Ta$_{0.71}$Si$_{0.24}$Ga$_{0.05}$O$_{2.33}$ glass / r2SCAN+rVV10 (remark: a learned potential made the glass) / dens.: 6.10 g cm⁻³
Li$_2$ZnBr$_3$Cl (space group Cm) / r2SCAN / mass per unit volume: 3.213 g cm⁻³ / mean nearest-neighbour (NN) spacing: 2.372 Å / unit-cell parameter a: 8.272 Å / lattice parameter b: 8.146 Å / unit-cell edge length c: 5.437 Å / cell angle beta (conventional cell): 90.77 °
TiV$_2$N (space group P4/nmm) / r2SCAN / mass per unit volume: 5.75 g cm⁻³ / E$_{compound}$ − E$_{competing}$ phases: 4 meV/atom / D(E$_F$): 0.62 per eV per atom
PtGeO$_3$ (space group R$\bar{3}$m) / r2SCAN / mass per unit volume: 8.69 g cm⁻³ / E$_{compound}$ − E$_{competing}$ phases: 380 meV/atom / cohesive energy E$_c$: 4.53 eV/atom / D(E$_F$): 0.25 per eV per atom
Ca$_2$PbGeTe$_4$ (space group Cm) / r2SCAN+rVV10 / mass per unit volume: 5.61 g cm⁻³ / E$_{compound}$ − E$_{competing}$ phases: 32 meV/atom / cohesive energy E$_c$: 3.77 eV/atom
AgSb$_3$ (space group P4/mmm) / PBEsol / mass per unit volume: 8.146 g cm⁻³ / mean nearest-neighbour (NN) spacing: 3.084 Å / unit-cell parameter a: 3.168 Å / unit-cell edge length c: 9.612 Å / mean bond length between the Sb site and its 12 nearest neighbours: 3.303 Å
Sr$_3$LaCu$_2$Al$_2$O$_{10}$ (space group P2$_1$) / r2SCAN / mass per unit volume: 5.23 g cm⁻³ / E$_{compound}$ − E$_{competing}$ phases: 31 meV/atom / cohesive energy E$_c$: 5.61 eV/atom / D(E$_F$): 0.12 per eV per atom
YAu4P2F (space group P1) / r2SCAN+rVV10 / mass per unit volume: 10.96 g cm⁻³ / E$_{compound}$ − E$_{competing}$ phases: 120 meV/atom / cohesive energy E$_c$: 4.44 eV/atom / D(E$_F$): 0.19 per eV per atom
Co$_{86}$Hf$_{14}$ glass / r2SCAN (remark: a learned potential made the glass) / dens.: 10.3 g cm⁻³
ordered Sr$_{0.75}$Ca$_{0.25}$Bi$_3$ (space group Im$\bar{3}$m) / r2SCAN+rVV10 / mass per unit volume: 9.32 g cm⁻³ / E$_{compound}$ − E$_{competing}$ phases: 40 meV/atom / cohesive energy E$_c$: 2.90 eV/atom / D(E$_F$): 0.45 per eV per atom
Nb$_4$B$_2$PtSe (space group P$\bar{6}$m2) / r2SCAN / mass per unit volume: 9.238 g cm⁻³ / mean nearest-neighbour (NN) spacing: 2.381 Å / unit-cell parameter a: 3.310 Å / unit-cell edge length c: 12.64 Å / mean bond length between the Pt site and its 12 nearest neighbours: 3.040 Å
K$_3$Ba$_4$Sb$_3$O (space group Cmcm) / r2SCAN / mass per unit volume: 4.12 g cm⁻³ / cohesive energy E$_c$: 3.11 eV/atom
MgBeZn$_4$S$_6$ (space group Cm) / HSE06 / mass per unit volume: 3.490 g cm⁻³ / mean nearest-neighbour (NN) spacing: 2.254 Å / unit-cell parameter a: 6.566 Å / lattice parameter b: 11.37 Å / unit-cell edge length c: 6.209 Å / cell angle beta (conventional cell): 90.03 °
NbO2 (space group C2/m) / r2SCAN / mass per unit volume: 6.02 g cm⁻³ / cohesive energy E$_c$: 6.77 eV/atom / D(E$_F$): 0.302 per eV per atom [experiment: NbO2 (I41/a): density = 5.9 g/cm³ (X-ray); NbO2 (tetragonal, I41/a): cohesive energy = 6.9272 eV per atom (0 K)]
YNi$_7$O$_{12}$ (space group Im$\bar{3}$) / r2SCAN+U / mass per unit volume: 6.18 g cm⁻³
SrTiSb (space group I4/mmm) / r2SCAN / mass per unit volume: 5.136 g cm⁻³ / mean nearest-neighbour (NN) spacing: 3.031 Å / unit-cell parameter a: 4.388 Å / unit-cell edge length c: 17.28 Å / mean bond length between the Ti site and its 8 nearest neighbours: 3.010 Å